DFT results

When monoclinic Ga2Te2S in Cc is calculated with r²SCAN+rVV10, the mean phonon frequency (Ga) is 166 cm-1, the mean phonon frequency (Te) is 111 cm-1 and the mean phonon frequency (S) is 229 cm-1.
When rhombohedral diyttrium carbide (0001)/hexagonal LaZn5(0001) is calculated with r²SCAN+rVV10, the work of separation is 2.65 J/m², the shortest distance across is 2.89 Å and the contact potential is -0.71 eV.
When the (010) surface of BaNb2O6 in Pmma (ending in half a plane of BaO2 over Nb2O4, from the bulk band edges) is calculated with HSE06, the surface ionization energy is 6.4 eV.
When monoclinic ordered MnP0.25Sb0.25As0.5 in Cm is calculated with PBEsol+DMFT, the largest lasting moment of a d shell in the paramagnet is 1.756 μB and the largest instantaneous moment of a d shell is 2.484 μB.
When tetragonal CuYOSe in P4/nmm is calculated with r2SCAN, the elastic constant (C11) is 191 GPa, the elastic constant (C12) is 52.2 GPa, the elastic constant (C13) is 58.9 GPa, the elastic constant (C33) is 116 GPa, the elastic constant (C44) is 26.3 GPa and the elastic constant (C66) is 49.2 GPa.
When monoclinic TmPb2SbO6 in C2/m is calculated with r2SCAN, the electron density of states mass is 0.39 m_e, the effective density of conduction states at 300 K is 6.1e+18 per cm³ and the distance to the next conduction band is 1.33 eV.
When Zn8GaAl6 in P-3 is calculated with r2SCAN, the mean Bader basin volume (Zn) is 17.1 Å³, the mean Bader basin volume (Ga) is 21.4 Å³ and the mean Bader basin volume (Al) is 13.9 Å³.
When orthorhombic Sn2BaF11 in Cmmm is calculated with r2SCAN, the hole mass (along c) is 2.7 m_e, the hole mass (along b) is 6.8 m_e and the hole mass (along a) is 31 m_e.
When Ge2IrO6 in Cmmm is calculated with r2SCAN, the density is 8.14 g/cm³, the energy above competing phases is 55 meV/atom, the cohesive energy is 5.02 eV/atom and the states at Fermi level is 0.12 per eV per atom.
We ran r²SCAN+rVV10 on KNaMoO2F4 in P4/nmm and found that its energy of formation is -2.6 eV per atom.
We ran r2SCAN on a (10-11) slab of hexagonal Al3Ta5C in P6_3/mcm (terminated by half a plane of TaAl, with TaAl and Ta2C beneath) and found that its tensile surface stress averaged over directions is 2.5 N/m.
We ran r2SCAN on orthorhombic PtLaCaSi3 in Fmmm and found that its shear modulus is 59.6 GPa, its Young's modulus is 148 GPa, its Poisson ratio is 0.24, its density is 5.93 g/cm³, its hydrostatic bulk modulus is 90.4 GPa and its universal anisotropy index is 0.50.
When orthorhombic Ba2US5H in Cmc2_1 is calculated with r²SCAN+rVV10, the largest spin moment within a sphere is 1.15 μB and the best other order less best altermagnet is -2.6 meV per magnetic atom.
When orthorhombic VMgLiO4 in Cmcm is calculated with r2SCAN, the rms displacement along one axis at 298 K (Li) is 0.124 Å, the rms displacement along one axis at 298 K (Mg) is 0.077 Å, the rms displacement along one axis at 298 K (V) is 0.065 Å and the rms displacement along one axis at 298 K (O) is 0.084 Å.
We ran r²SCAN+rVV10 on monoclinic Bi5La6Se in C2/m and found that its nearest neighbours (La–Se) is 3.21 Å and its nearest neighbours (La–Bi) is 3.27 Å.
When orthorhombic TiScP in Pnma is calculated with r2SCAN, the quadrupole coupling size (Ti) is 6.30 MHz, the highest NQR line (Ti) is 1.30 MHz, the field gradient Vzz (P) is 1.67 ×10²¹ V/m² and the field gradient's asymmetry (P) is 0.24.